Simulation summary

When triclinic C₉H₁₆N₂O₃ in P-1 is calculated with r²SCAN+rVV10, the formation energy relative to the convex hull is 127 meV per atom, the cohesive energy per atom is 4.50 eV/atom and the density ρ is 1.37 g/cc. We ran DFT (r2SCAN) on K4Pb3O8 in R-3m and found that its formation energy relative to the convex hull is 77 meV per atom, its cohesive energy per atom is 3.57 eV/atom, its density ρ is 5.64 g/cc and its SOC-corrected formation energy is -1.213 eV/atom. When trigonal BiHfTaO₆ in P-31c is calculated with DFT (r2SCAN), the formation energy relative to the convex hull is 70 meV per atom, the cohesive energy per atom is 6.55 eV/atom, the density ρ is 8.93 g/cc and the SOC-corrected formation energy is -2.751 eV/atom. We ran r²SCAN+rVV10 on rhombohedral Ca₃HgBr₈ in R-3m and found that its formation energy relative to the convex hull is 17 meV per atom, its cohesive energy per atom is 3.45 eV/atom, its density ρ is 4.22 g/cc and its SOC-corrected formation energy is -1.837 eV/atom. When orthorhombic Ca₄Si₃O₉(OH)₂ in Ama2 is calculated with DFT (r2SCAN), the formation energy relative to the convex hull is 1 meV per atom, the cohesive energy per atom is 5.88 eV/atom and the density ρ is 2.90 g/cc. In experiments on Ca4Si3O9(OH)2 (foshagite, P-1), the density is 2.73 g/cm³. We ran DFT (r2SCAN) on monoclinic Na₅EuNbP₄ in Cc and found that its formation energy relative to the convex hull is 0.0 meV per atom, its cohesive energy per atom is 3.28 eV/atom and its density ρ is 2.97 g/cc. We ran r²SCAN+U on monoclinic GaAlCrF₆ in C2 and found that its formation energy relative to the convex hull is 162 meV per atom and its density ρ is 3.24 g/cc. We ran DFT (r2SCAN) on NaSb3O4Cl2 in Amm2 and found that its formation energy relative to the convex hull is 28 meV per atom, its cohesive energy per atom is 3.76 eV/atom, its density ρ is 5.10 g/cc and its SOC-corrected formation energy is -1.480 eV/atom.